According to r²SCAN + spin-orbit coupling, free carriers (electrons) in Ba₄Bi₂O in I4mm (remark: The undoped crystal's own electrons and holes change the coefficient by 10 μV/K or more up to 10¹⁸ per cm³ at 600 K and up to 10¹⁹ at 900 K, and the second set's often at heavier doping and lower temperature too. Those values hang on the gap, and on giving electrons and holes the same relaxation time. r2SCAN usually makes a gap too narrow. HSE06 gives these bands a gap of 0.49 eV) has a thermopower S with 1e+18 carriers/cm³ at 900 K of -30 μV K⁻¹, a thermopower S with 1e+19 carriers/cm³ at 900 K of -253 μV K⁻¹, a thermopower S with 1e+20 carriers/cm³ at 900 K of -165 μV K⁻¹ and a thermopower S with 1e+21 carriers/cm³ at 900 K of -97 μV K⁻¹.
At the DFT (r2SCAN) level, BaSr2Ga2Ge2 in Immm shows a G-modulus of 33.5 GPa, a Young modulus of 80.1 GPa, a Poisson's ratio ν of 0.20, a D_calc of 4.93 g cm⁻³, a hydrostatic bulk modulus of 43.8 GPa and a universal anisotropic index of 0.09.
At the r²SCAN+U+rVV10 level, Ca2FeO3Br in P4/nmm shows an electron density-of-states effective mass of 15 m₀, a 300 K effective density of conduction-band states NC of 1.4e+21 per cm³, a separation between the lowest conduction band and the next one of the same spin of 0.00 eV, a hole effective mass of 1.4 m₀, a hole DOS effective mass of 3.8 m₀ and a 300 K effective density of valence-band states NV of 1.9e+20 per cm³.
According to DFT (r2SCAN), ErNiC₂ in Amm2 has a bulk modulus B0 of 176 GPa.
At the rVV10 level, C6H5FN2O2 in P21/c shows a ΔEf of -0.25 eV/atom.
According to DFT (r2SCAN), Sr₂Ag₃Zn in Fmmm has a silver 4d occupation number per atom of 9.9, a DOS-weighted average of E − EF over occupied Ag 4d states of -5.03 eV, a zinc 3d occupation number per atom of 10 and a DOS-weighted average of E − EF over occupied Zn 3d states of -7.57 eV.
According to hybrid DFT (HSE06), a (001)-oriented film of RhPt₃In (film thickness ca. 8 Å, Miller indices {110} in the underlying tetragonal lattice, Ga substitution at the outermost In positions) has a calculated Eg of 0.00 eV.
At the r²SCAN+rVV10 level, Y₅In₂Te₂ in Cmce shows an absolute value of the spin moment μS at the Y site (SOC included) of 0.28 Bohr magnetons and a total spin magnetic moment with spin-orbit coupling of 3.00 μB per formula unit.